rev-vdW-DF2 predicts that face-centered cubic neon has a cell volume (4 atoms) of 89.28 Å³.
HSE06 predicts that Al5Ag3 in No. 10 has a cell volume of 134.0 Å³ and a number of atoms in the cell of 8.
r2SCAN+rVV10 predicts that C18H20CuN2O4 in No. 2 has a cell volume of 388.4 Å³ and a number of formula units Z of 1.
PBEsol gives ZnSnN2 (zinc tin nitride) in No. 156 a cell volume (4 atoms) of 53.78 Å³.
r2SCAN predicts that Ca2AuCuP2 in P-6m2 has a cell volume (6 atoms) of 118.1 Å³.
PBE gives ScLa3Ge3 in No. 187 a cell volume of 202.1 Å³ and a number of formula units Z of 1.
PET-OMat-S (machine-learned potential) gives Sc5RbTe4Se4 in No. 8 a cell volume (Z = 2) of 822.1 Å³.
PBEsol predicts that WZn2MgN4 in No. 121 has a cell volume (16 atoms) of 196.3 Å³.